SrZr(BO3)2 (P-31c) / r2SCAN meta-GGA / magnetic moment: 0.00 μB per formula unit